Computed values

Cd5Mg2S5Se2 [Cm]; DFT (r2SCAN); volume 25.5 Å³ per atom
SrCr2O5 [P21/m]; DFT (r2SCAN); shear modulus (Hill average) 48.30 GPa; Young's modulus (Hill average) 119.3 GPa; highest zone-centre vibration of the computed cell 891.9 cm⁻¹; largest spin moment on one atom 1.606 μB; Poisson's ratio (Hill average) 0.235; longitudinal speed of sound in a polycrystal 5.632 km/s
GaS [R-3m], H_i, growth conditions giving the lowest defect formation energy; r2SCAN+rVV10 with HSE06 band edges; formation energy with Fermi level at valence band top (charge +1) 0.71 eV; formation energy with Fermi level at valence band top (charge 0) 2.47 eV; formation energy with Fermi level at valence band top (charge -1) 3.05 eV
DyNi4Au [F-43m]; DFT (r2SCAN); permittivity at 633 nm (ε1) -10; permittivity at 633 nm (ε2) 26